Calculated properties

compound; symmetry; functional; result
tetragonal CuRuMg₂; P4/mmm; r2SCAN-L; "volume of the conventional unit cell (4 atoms) 59.73 Å³; volume per atom 14.93 Å³"
tetragonal CdZr₅; P4/mmm; PBEsol; "unit cell volume 130.8 Å³; number of formula units Z 1"
defect chalcopyrite In₂HgTe₄; -; r2SCAN+rVV10; conventional cell volume (Z = 2) 493.6 Å³
rhombohedral vanadium(III) chloride; R3̄; PBE; "unit-cell volume (hexagonal axes) 678.7 Å³; number of formula units Z 6"
monoclinic WCr₃Mn₂B₈; C2; PBEsol; "unit cell volume 227.9 Å³; number of formula units Z 2"
hexagonal Ga₂GeN; P6₃/mmc; r²SCAN; "volume of the unit cell 110.9 Å³; number of formula units Z 2"
monoclinic GaCuBeS₃; Cm; revPBE0+SOC; volume of the unit cell (Z = 2) 210.7 Å³
tetragonal TaHfBa₂RbO₇; P4/mmm; r²SCAN; "cell volume 375.8 Å³; number of formula units Z 2"